Computed values

## Mn2 Ni1 Si1 (I-4m2)
PET-OMat-S (machine-learned potential) results
volume of the unit cell: 91.27 Å³
number of formula units Z: 2

## B1 LiF
DFT (PBE) results
conventional cell volume: 68.15 Å³
number of atoms in the cell: 8
volume per atom: 8.518 Å³

## Zn3NiTe5 (Cm)
r2SCAN+rVV10 results
cell volume: 3751 Å³
number of atoms in the cell: 144

## Au12 Sb1 Sn3 (Fmm2)
DFT (PBEsol) results
unit-cell volume (64 atoms): 1186 Å³
volume per atom: 18.53 Å³

## Pd3 Tl1 (Pm-3m)
r2SCAN meta-GGA results
unit-cell volume: 66.24 Å³
number of formula units Z: 1

## pyrite-type CoTe$_{2}$
SevenNet-0 (machine-learned potential) results
volume of the conventional unit cell: 252.8 Å³
number of formula units Z: 4
volume per atom: 21.06 Å³

## Ba2 S2 Te2 Ti1 (I4/mmm)
PET-OMat-S (machine-learned potential) results
conventional cell volume (14 atoms): 420.7 Å³

## Hg1 Pb4 S1 Te4 (R3m)
HSE06 hybrid DFT results
unit cell volume (hexagonal axes, 30 atoms): 1258 Å³

## As4 Ga1 In4 Sb1 (Imm2)
DFT (PBEsol) results
unit cell volume: 563.0 Å³
number of atoms in the cell: 20

## Ba1 In8 Ir2 Rh4 Sr1 (P2/m)
PET-OMat-S (machine-learned potential) results
volume of the unit cell (16 atoms): 361.0 Å³

## Cu3 O1 (P-31m)
DFT (PBEsol) results
unit cell volume: 84.48 Å³
number of formula units Z: 2

## Ni3 Pt5 (Cmmm)
MACE-MPA-0 (machine-learned potential) results
unit cell volume: 225.2 Å³
number of formula units Z: 2
volume per atom: 14.07 Å³